At the vdW-DF level, Mo2Ni (I4/mcm) shows an average DOS within approximately ±0.2 eV of the Fermi level of 1.120 states/eV per atom.

At the r2SCAN+rVV10 level, La6Sb3AsP2 (C2/m) shows a La–P nearest-neighbor distance of 3.06 Å, a La–As nearest-neighbor distance of 3.10 Å and a La–Sb nearest-neighbor distance of 3.22 Å.

At the r2SCAN meta-GGA level, Zr2FeGa8 (P4/mmm) shows a V/N of 16 Å^3/atom.

According to r2SCAN + SOC, Mn2Ni9As (P4/mmm) has a magnetization due to electron spin of 1.07 T.

According to r2SCAN meta-GGA, the (100) surface plane of Sc8CoNi2 (C2/m) (outermost layer half a layer of Co, subsurface Sc) has a surface energy σ of 1.4 J/m2.

According to band alignment in G0W0 (on r2SCAN's bands), the (110) surface of Na2AsSe2S (C2/m) (remark: the crystal distorts in a learned potential) has an E_vac − E_VBM (G0W0, lowest-energy surface) of 6.28 eV and a surface electron affinity from one-shot GW of 3.36 eV.

At the r2SCAN meta-GGA level, Y2RhSi (Amm2) shows a r2SCAN square-wire resistivity ρ (w = 8 nm, T = 300 K) of 73.6 μΩ·cm.

At the r2SCAN+rVV10 shifted to the HSE06 gap level, FrK2TaPo4 (I-42m) shows a n∞ of 2.49, an optical permittivity ε_opt of 6.19, an optical constant n at 589 nm of 3.01, a birefringence in the long-wavelength limit of 0.032, an optical birefringence at 589 nm of 0.074 and an energy at which direct absorption first reaches 1 per micrometre of 1.63 eV.

At the HSE06 hybrid DFT level, the (100) surface of SnO(SO4) (C2/c) (ending in O over O and SnOS, from the bulk band edges) shows a valence band maximum below the vacuum level of 9.7 eV.

According to optB86b-vdW+U, a substitutional B impurity at the Zn site (site 1 of 2) in HgZn3S4 (Pmn21) (16.7% B) has a calculated largest gap near EF of 1.051 eV and a calculated gap between the highest occupied and lowest unoccupied levels of 0.000 eV.

According to r2SCAN meta-GGA, the (101) surface plane of ThCr2Ge2 (I4/mmm) (outermost layer half a layer of Th, subsurface Cr) has a tensile surface stress τ averaged over in-plane directions of 0.1 N/m.

At the r2SCAN shifted to the HSE06 gap level, Rb2GeB4O9 (P21) shows an energy at which direct absorption first reaches 1 per micrometre of 6.66 eV, a calculated absorption threshold measured from the band-gap energy of 0.63 eV, an energy at which direct absorption first reaches 10 per micrometre of 7.96 eV, an α_dir(589 nm) of 0.00 per μm and an ideal solar cell efficiency for a 0.5 μm thick absorber with direct absorption only of 0.0 %.

According to PET-MAD-S 1.6 (machine-learned potential), Ga3BN4 (P63mc) has a directionally averaged lattice thermal conductivity κL at 300 K of 69.96 W m⁻¹ K⁻¹, a lattice thermal conductivity perpendicular to the c axis at 300 K of 63.88 W m⁻¹ K⁻¹, a c-axis κ_lat at 300 K of 82.11 W m⁻¹ K⁻¹ and an isotopically pure lattice thermal conductivity κ_pure at 300 K, averaged over x, y and z of 76.27 W m⁻¹ K⁻¹.

According to r2SCAN meta-GGA, Ba2Pt (P42/mnm) (remark: metallic, and in good metals electrons carry most of the heat) has a B/G ratio of 2.30, a longitudinal sound velocity of 2.61 km s⁻¹, a shear sound velocity of 1.37 km s⁻¹, a mean sound velocity vm of 1.53 km s⁻¹, a ΘD of 129 K and a lower limit of lattice thermal conductivity of 0.24 W m⁻¹ K⁻¹.

According to r2SCAN+rVV10 shifted to the HSE06 gap, As2S3O12 (P21/c) has an energy at which direct absorption first reaches 1 per micrometre of 6.61 eV, a calculated absorption threshold measured from the band-gap energy of 0.12 eV, an energy at which direct absorption first reaches 10 per micrometre of 6.93 eV, an α_dir(589 nm) of 0.00 per μm and an ideal solar cell efficiency for a 0.5 μm thick absorber with direct absorption only of 0.0 %.

At the r2SCAN meta-GGA level, praseodymium pentaphosphide (PrP5) (P21/m) (at 600 K) shows a median heat-carrier speed in the most thermally conductive direction of 2.1 km s⁻¹ and a median phonon lifetime (heat-carrying modes, κ_max direction) of 7.0 ps.